formula, space group, system, method, result
α-trisilicon tetranitride, P31c, valence-band holes, HSE06 + SOC, thermopower at 600 K for a doping level of 1e+18 cm⁻³ 700 uV/K; thermopower at 600 K for a doping level of 1e+19 cm⁻³ 502 uV/K; thermopower at 600 K for a doping level of 1e+20 cm⁻³ 302 uV/K; thermopower at 600 K for a doping level of 1e+21 cm⁻³ 90 uV/K
CuAu-ordered Ga₀.₅Al₀.₅N, -, conduction-band electrons, HSE06 + SOC, thermopower at 600 K for a doping level of 1e+18 cm⁻³ -424 uV/K; thermopower at 600 K for a doping level of 1e+19 cm⁻³ -233 uV/K; thermopower at 600 K for a doping level of 1e+20 cm⁻³ -98 uV/K
BiMgO₃, Pnma, valence-band holes, HSE06 + SOC, thermopower at 600 K for a doping level of 1e+18 cm⁻³ 9 uV/K; thermopower at 600 K for a doping level of 1e+19 cm⁻³ 9 uV/K; thermopower at 600 K for a doping level of 1e+20 cm⁻³ 15 uV/K; thermopower at 600 K for a doping level of 1e+21 cm⁻³ 43 uV/K
KZnB₃O₆, P1̄, valence-band holes, r²SCAN + SOC, thermopower at 600 K for a doping level of 1e+18 cm⁻³ 792 uV/K; thermopower at 600 K for a doping level of 1e+19 cm⁻³ 594 uV/K; thermopower at 600 K for a doping level of 1e+20 cm⁻³ 395 uV/K; thermopower at 600 K for a doping level of 1e+21 cm⁻³ 198 uV/K
BaSc₂S₄, Pnma, conduction-band electrons, r²SCAN + SOC, thermopower at 600 K for a doping level of 1e+18 cm⁻³ -539 uV/K; thermopower at 600 K for a doping level of 1e+19 cm⁻³ -343 uV/K; thermopower at 600 K for a doping level of 1e+20 cm⁻³ -159 uV/K; thermopower at 600 K for a doping level of 1e+21 cm⁻³ -47 uV/K
Sc2HfS5, Cmcm, holes, HSE06 + SOC, thermopower at 600 K for a doping level of 1e+18 cm⁻³ 554 uV/K; thermopower at 600 K for a doping level of 1e+19 cm⁻³ 357 uV/K; thermopower at 600 K for a doping level of 1e+20 cm⁻³ 174 uV/K; thermopower at 600 K for a doping level of 1e+21 cm⁻³ 59 uV/K
monocalcium gallate, Ama2, valence-band holes, r²SCAN + SOC, thermopower at 600 K for a doping level of 1e+18 cm⁻³ 656 uV/K; thermopower at 600 K for a doping level of 1e+19 cm⁻³ 458 uV/K; thermopower at 600 K for a doping level of 1e+20 cm⁻³ 265 uV/K; thermopower at 600 K for a doping level of 1e+21 cm⁻³ 103 uV/K
monoclinic zinc diarsenide, -, valence-band holes, HSE06 + SOC, thermopower at 600 K for a doping level of 1e+18 cm⁻³ 554 uV/K; thermopower at 600 K for a doping level of 1e+19 cm⁻³ 357 uV/K; thermopower at 600 K for a doping level of 1e+20 cm⁻³ 170 uV/K; thermopower at 600 K for a doping level of 1e+21 cm⁻³ 49 uV/K